Crystal	Symmetry	System	Functional	Remark	ΔE_sub [eV]
post-perovskite MgGeO3	Cmcm	Ag substitutional on Mg (Ag_Mg), 1 in 6	DFT (r2SCAN)	-	6.9
zirconium cobalt silicide ZrCoSi2	Immm	vanadium substitutional on Zr (14-fold site), 1 in 8	PET-OMat-S (machine-learned potential)	-	2.6
Ga3PSb2	R3	In substituting for Ga (site 3 of 4), 1 in 24	SevenNet-0+D3(BJ) (machine-learned potential)	-	0.4
Ti-Cu-Al compound Ti3Cu4Al	Pmm2	Fe substitutional on Cu (Fe_Cu) (site 3 of 3), 1 in 16	MACE-MPA-0 (machine-learned potential)	-	0.1
barium lanthanum ruthenium oxide Ba2LaRuO6	R-3	Pb substitutional on Ru (Pb_Ru), 1 in 4	DFT (r2SCAN)	not the ground state	2.3
Cs2GeAs2	Ibam	Se substitutional on As (Se_As), 1 in 12	DFT (LDA)	doubtful: it includes the strain energy of another functional's geometry	-0.5
strontium vanadium oxide Sr2V2O7	C2/m	Ti substitutional on vanadium (Ti_V), 1 in 6	r2SCAN+rVV10	-	1.3
In3AlP2Sb2	Pm	Sn substitutional on In (Sn_In) (site 3 of 3), 1 in 12	r2SCAN+SOC	doubtful: it includes the strain energy of another functional's geometry	1.3
rock-salt InP	Fm-3m	Au substituting for In, 1 in 27	DFT-PBEsol	-	0.5
nickel tantalum oxide NiTa2O6	P42/mnm	P substitutional on Ni (P_Ni), 1 in 4	hybrid DFT (HSE06)	doubtful: it includes the strain energy of another functional's geometry	3.2
Sc-Ni-Ga compound Sc3Ni2Ga	P4/mmm	Cu substitutional on Ni (Cu_Ni), 1 in 8	TM	doubtful: it includes the strain energy of another functional's geometry	0.4
Ba-Ca-Pb compound BaCaPb	Pnma	Sn substitutional on Pb (Sn_Pb), 1 in 8	PET-OMat-S (machine-learned potential)	-	-0.3
Ga5Al3P6As2	Cm	Pb substitutional on Al (Pb_Al) (next to 3 As and 1 P), 1 in 6	hybrid DFT (HSE06)	doubtful: it includes the strain energy of another functional's geometry	2.8
Mn-Co-Sn compound MnCo2Sn	Fm-3m	Pt substitutional on Sn (Pt_Sn), 1 in 8	DFT (LDA)	doubtful: it includes the strain energy of another functional's geometry	1.1
Ni-Sn compound Ni7Sn	P-6m2	Au substitutional on Ni (Au_Ni) (site 1 of 3), 1 in 21	DFT-PBEsol	-	-0.1
barium hafnium sulfide Ba5Hf4S13	I4/mmm	Ca substitutional on Ba (Ca_Ba) (site 2 of 3), 1 in 10	DFT (r2SCAN)	-	1.6
15R-SiC	-	Li substitutional on Si (Li_Si) (site 3 of 5), 1 in 35	SevenNet-0+D3(BJ) (machine-learned potential)	-	4.1
Sc-Ag compound Sc2Ag3	I4/mmm	Cd substitutional on Ag (Cd_Ag) (next to 9 Ag and 5 Sc), 1 in 15	MACE-MPA-0 (machine-learned potential)	-	0.2
titanium nickel oxide Ti4Ni2O	Fd-3m	Cu substitutional on Ni (Cu_Ni), 1 in 8	hybrid DFT (HSE06)	doubtful: it includes the strain energy of another functional's geometry	0.6
Ti2Pd3Te8Se2	P3m1	Zr substitutional on Ti (Zr_Ti) (next to 3 Se and 3 Te), 1 in 6	r2SCAN+D3(BJ)	-	-0.9
MgSnGe2O6	R3	Ga substitutional on Ge (Ga_Ge) (site 2 of 2), 1 in 8	WC	doubtful: it includes the strain energy of another functional's geometry	-0.7
sodium silver thallium fluoride Na2AgTlF6	R3	Sn substitutional on Tl (Sn_Tl), 1 in 4	hybrid DFT (HSE06)	doubtful: it includes the strain energy of another functional's geometry	-2.2
palladium platinum nickel germanide Pd3Pt2NiGe3	Pm	Zn substitutional on Pt (Zn_Pt) (4-fold site), 1 in 8	DFT-PBEsol	-	0.8
famatinite Cu3SbS4	I-42m	In substitutional on Sb (In_Sb), 1 in 4	DFT-PBEsol	-	-1.1
magnesium lanthanum nickel phosphide MgLaNi2P2	P-3m1	Zn substitutional on Mg (Zn_Mg), 1 in 4	hybrid DFT (HSE06)	-	0.8
niobium selenide NbSe2	P63/mmc	Sn substitutional on Nb (Sn_Nb) (site 2 of 2), 1 in 12	MACE-MPA-0 (machine-learned potential)	doubtful: it includes the strain energy of another functional's geometry	3.2
kesterite-type Cu2ZnGeTe4	-	Pt substitutional on Cu (Pt_Cu) (site 2 of 2), 1 in 8	PET-MAD-S 1.6 (machine-learned potential)	-	0.6
CuCNS	P63mc	Bi substituting for S, 1 in 8	hybrid DFT (HSE06)	doubtful: it includes the strain energy of another functional's geometry	2.5
potassium barium thorium sulfide K2BaThS4	P2/m	Sb substitutional on S (Sb_S) (next to 2 Ba, 3 K and 1 Th), 1 in 16	PET-OMat-S (machine-learned potential)	-	3.6
Nb2AlC MAX phase	P63/mmc	As substitutional on Nb (As_Nb), 1 in 16	PET-OMAD-S (machine-learned potential)	-	4.0
β-Nb2C	-	Ti substitutional on Nb (Ti_Nb), 1 in 18	DFT (r2SCAN)	-	-0.1
Zn-Al compound ZnAl3	C2/m	Ga substitutional on Zn (Ga_Zn), 1 in 9	DFT (r2SCAN)	-	0.1